Simulation summary

formula  symmetry  system  functional  remark  result
Mg2CdZnO4  P-4m2  +2% biaxial strain in the (001) plane  HSE06  -  computed bandgap 2.92 eV
SrAgCrSe3  P21/m  -  r2SCAN  -  formation enthalpy -1.10 eV/atom
Ta9Nb2  C2/m  -  r2SCAN  -  elastic stiffness C44 63.1 GPa; elastic stiffness C55 58.7 GPa; elastic stiffness C66 56.8 GPa; elastic stiffness C15 -1.0 GPa; elastic stiffness C25 -3.5 GPa; elastic stiffness C35 5.1 GPa
Ba2CuMgV2F14  C2/c  -  r2SCAN+U  -  E_above_hull 26 meV/atom; D_calc 4.61 g/cc
YNb2Al4  I4/mmm  -  r2SCAN  -  rigidity modulus 82 GPa; Young's modulus of elasticity 200 GPa
ordered MgS0.5Te0.5  R3m  (11-20) slab, 8.5 Å thin film  r2SCAN+D4+SOC  -  surface electron affinity (EA) 2.96 eV
MgPd5As  P4/mmm  -  HSE06  -  V/N 15.7 Å^3/atom
fluorite-type CoF2  -  -  r2SCAN+U  -  energy separation to the next valence band of the same spin 0.00 eV
CaPd9In2  P4/mmm  -  r2SCAN  -  intensity reflection coefficient at 450 nm 60 %; intensity reflection coefficient at 550 nm 58 %; intensity reflection coefficient at 633 nm 58 %; intensity reflection coefficient at 650 nm 58 %
TaRuAs  P-6m2  -  r2SCAN  -  absorption cross section per unit volume of a small sphere in water from 400 to 700 nm 7.2 μm²/μm³; absorption cross section per unit volume of a small sphere in water from 700 to 1350 nm 2.8 μm²/μm³
Ba2ZrWO6  I4/mmm  -  r2SCAN+U  -  formation enthalpy -3.15 eV/atom
Sc4AsTe2Se  P2/m  -  r2SCAN  metallic, and in good metals electrons carry most of the heat  bulk/shear modulus ratio 1.62; longitudinal wave velocity 5.11 km s⁻¹; S-wave velocity V_S 2.98 km s⁻¹; average speed of sound 3.30 km s⁻¹; θ_Debye 346 K; glass limit of κ_lat 0.76 W m⁻¹ K⁻¹
Ag4Au2In  C2/m  -  r2SCAN  -  mean Ag Bader volume 18.1 Å³; mean Au Bader volume 21.9 Å³; mean In Bader volume 20.2 Å³
ScRu2Al2  P4/mbm  -  r2SCAN  -  Sc 3d PDOS at E_F (states/eV/Sc atom) 0.39; Ru 4d PDOS at E_F (states/eV/Ru atom) 0.43; Al 3p PDOS at E_F (states/eV/Al atom) 0.14
Rb2ZnSb2  C2/m  -  r2SCAN+rVV10  -  V/N 33.0 Å^3/atom
CoGaGe  F-43m  -  r2SCAN  -  computed bandgap 0.00 eV